Calculated properties

* Zn2SiO5 (space group Imm2, No. 44): r2SCAN meta-GGA bulk modulus 102 GPa
* Cs2InBr5 (space group I4mm): r2SCAN meta-GGA bulk modulus 10 GPa
* Al5PtNi2Co2 (space group P2/m, No. 10): SevenNet-l3i5 (machine-learned potential) bulk modulus 173 GPa
* YCrB2O6 (space group R-3, No. 148): r²SCAN+U bulk modulus 177 GPa
* Co5Rh3Ru4 (space group P3m1, No. 156): PET-OMat-S (machine-learned potential) bulk modulus 217 GPa
* Rh3YSi7 (space group R-3c, No. 167): r2SCAN meta-GGA bulk modulus 167 GPa
* Sb4SeS2 (space group R-3m, No. 166): DFT-LDA bulk modulus 52 GPa
* Rb3KS2 (space group P-4m2): DFT (PBEsol) bulk modulus 18 GPa
* Ga4YCa2 (space group Immm, No. 71): r2SCAN meta-GGA bulk modulus 53 GPa
* SnGe2O6 (space group P-31m, No. 162): rigid-ion Morse (force field) bulk modulus 238 GPa
* Sn2Ir2La (space group P4/nmm, No. 129): r2SCAN meta-GGA bulk modulus 137 GPa
* Sc5N4 (space group R-3m): r2SCAN meta-GGA bulk modulus 154 GPa